Calculated properties

1. CsRbPtF6 (P-31c): r2SCAN EFG tensor eigenvalue Vzz for Cs 8.21 ×10²¹ V/m², electric field gradient asymmetry η at the cesium nucleus 0.00, Cs NQCC (absolute value) 0.681 MHz, max. NQR freq. (Cs) 0.146 MHz, EFG tensor eigenvalue Vzz for Rb 4.35 ×10²¹ V/m², electric field gradient asymmetry η at the rubidium nucleus 0.00
2. Rb₂LiInF₆ (Fm3̄m): r2SCAN EFG tensor eigenvalue Vzz for Rb 0.00 ×10²¹ V/m², EFG tensor eigenvalue Vzz for Li 0.00 ×10²¹ V/m², EFG tensor eigenvalue Vzz for In 0.00 ×10²¹ V/m², EFG tensor eigenvalue Vzz for F 8.12 ×10²¹ V/m², electric field gradient asymmetry η at the fluorine nucleus 0.00
3. La₂USe₅ (Pnma): r²SCAN+rVV10 EFG tensor eigenvalue Vzz for La 6.80 ×10²¹ V/m², electric field gradient asymmetry η at the lanthanum nucleus 0.24, La NQCC (absolute value) 33.9 MHz, max. NQR freq. (La) 7.21 MHz
4. Ir₄InB₄ (P4₂/n): r2SCAN EFG tensor eigenvalue Vzz for In 30.4 ×10²¹ V/m², electric field gradient asymmetry η at the indium nucleus 0.00, In NQCC (absolute value) 567 MHz, max. NQR freq. (In) 94.5 MHz, EFG tensor eigenvalue Vzz for B 1.74 ×10²¹ V/m²
5. ScCo₃GeC (P6/mmm): r2SCAN EFG tensor eigenvalue Vzz for Co 1.51 ×10²¹ V/m², electric field gradient asymmetry η at the cobalt nucleus 0.46, Co NQCC (absolute value) 15.3 MHz, max. NQR freq. (Co) 3.21 MHz, EFG tensor eigenvalue Vzz for Ge -13.4 ×10²¹ V/m², electric field gradient asymmetry η at the germanium nucleus 0.00
6. CaNiGeN (P4/nmm): r2SCAN EFG tensor eigenvalue Vzz for N 2.27 ×10²¹ V/m², electric field gradient asymmetry η at the nitrogen nucleus 0.00, N NQCC (absolute value) 1.12 MHz, max. NQR freq. (N) 0.841 MHz
7. HgAl₂GeI₈ (C2/m): r²SCAN+rVV10 EFG tensor eigenvalue Vzz for Al -1.40 ×10²¹ V/m², electric field gradient asymmetry η at the aluminum nucleus 0.34, Al NQCC (absolute value) 4.97 MHz, max. NQR freq. (Al) 1.46 MHz, EFG tensor eigenvalue Vzz for Ge -0.28 ×10²¹ V/m²
8. Zr9S2 (I41/amd): r2SCAN EFG tensor eigenvalue Vzz for S 1.82 ×10²¹ V/m², electric field gradient asymmetry η at the sulfur nucleus 0.66, S NQCC (absolute value) 3.05 MHz, max. NQR freq. (S) 1.63 MHz